Calculated properties

r2SCAN meta-GGA gives HfZrTi₂O₈ [#82] a unit cell volume of 256.4 Å³ and a number of formula units Z of 2.
DFT (PBEsol) gives InBAsSb [#25] a conventional cell volume (Z = 1) of 89.11 Å³.